First-principles data

We ran hybrid DFT (HSE06) on Cd4 Mg1 O5 (No. 87) (biaxially strained by -2% in the (100) plane) (remark: doubtful: two programs disagree under PBEsol) and found that its energy difference ΔE with respect to the unstrained lattice is 7.099 meV per atom. We ran DFT (r2SCAN) on Ag2 O4 Si1 Zn1 (No. 7) (biaxially strained by -1.6% in the (001) plane) and found that its energy difference ΔE with respect to the unstrained lattice is 2.397 meV per atom and its average of the two in-plane principal stresses (tension taken as positive) is -1.681 GPa. When magnesium cyanamide (No. 194) (-3.6% axial strain in the [1-100] direction) is calculated with DFT (PBEsol), the energy difference ΔE with respect to the unstrained lattice is 6.118 meV per atom and the axial stress under uniaxial loading (tensile positive) is -4.873 GPa. When rock-salt barium oxide (biaxially strained by -1.2% in the (001) plane) is calculated with DFT (PBEsol), the energy difference ΔE with respect to the unstrained lattice is 2.911 meV per atom and the average of the two in-plane principal stresses (tension taken as positive) is -1.937 GPa.